| Formula | Space group | Case | experiment | Functional | Remark | Result |
|---|---|---|---|---|---|---|
| cubic BaNbO3 | - | - | - | DFT-r2SCAN | - | ρ 6.70 g cm⁻³; ΔE vs. competing phases -21 meV per atom; cohesion energy 6.51 eV/atom |
| La5Pb3Ru | P63/mcm, #193 | - | - | DFT-r2SCAN | - | ρ 8.03 g cm⁻³ |
| AlCuNiW | F-43m, #216 | - | - | DFT-r2SCAN | - | ρ 10.67 g cm⁻³; mean NN distance 2.563 Å; unit-cell edge length a 5.919 Å; average W-site bond length (8 nearest neighbors) 2.563 Å |
| Se4SiZn2 | I-42m, #121 | - | - | r2SCAN+rVV10 | - | ρ 4.79 g cm⁻³; ΔE vs. competing phases 5 meV per atom; cohesion energy 3.40 eV/atom |
| As2Se7Si | P1, #1 | - | - | r2SCAN+rVV10 | - | ρ 4.25 g cm⁻³; ΔE vs. competing phases 24 meV per atom; cohesion energy 3.18 eV/atom |
| a-Se0.76Sb0.17Ga0.07 | - | - | - | r2SCAN+rVV10 | - | mass density 4.785 g cm⁻³; Young's modulus E 17.330 GPa; average nearest-neighbor bond length 2.510 Å; formation energy per atom -0.137 eV/atom |
| B2CTi2 | Cmcm, #63 | - | - | DFT-r2SCAN | - | ρ 4.89 g cm⁻³; ΔE vs. competing phases 190 meV per atom; cohesion energy 6.74 eV/atom; N(E_F) 0.19 per eV per atom |
| CsIrSe2 | R3m, #160 | - | - | DFT-r2SCAN | - | ρ 7.804 g cm⁻³; mean NN distance 2.779 Å; unit-cell edge length a 3.918 Å; c 23.20 Å; average Cs-site bond length (16 nearest neighbors) 3.864 Å |
| zinc metasilicate (ZnSiO3) | Cmme, #67 | - | ZnSiO3 (amorphous): density = 3.86 g/cm³ (glass) | DFT-HSE06 | - | ρ 3.35 g cm⁻³; ΔE vs. competing phases 32 meV per atom |
| a-Sn0.51Zn0.29Zr0.11In0.09O1.67 | - | - | - | r2SCAN+rVV10 | a learned potential made the glass | mass density 6.24 g cm⁻³ |
| a-Si0.9Ti0.1Ox | - | - | - | r2SCAN+rVV10 | a learned potential made the glass | mass density 2.336 g cm⁻³; Young's modulus E 66.023 GPa; mean cation coordination number 4.035; average nearest-neighbor bond length 1.641 Å; formation energy per atom -3.000 eV/atom |
| Hf23N12Pt | Pmm2, #25 | spin-unpolarized | - | DFT-r2SCAN | - | ρ 13.43 g cm⁻³; cohesion energy 7.09 eV/atom; N(E_F) 0.286 per eV per atom |